CaAg2SnS4 (I-42m) / r2SCAN and r2SCAN+rVV10 (remark: signs depend on the cell's orientation) / 41 component of the linear electro-optic tensor r: 4.02 pm/V / 63 component of the linear electro-optic tensor r: 2.41 pm/V